Computed values

La2Rh2Sn (space group C2/c) | r²SCAN | cell volume per atom 23.5 A^3/atom
Ba2NiPt2 (space group P-3m1) | GGA-PBEsol | cell volume per atom 30.8 A^3/atom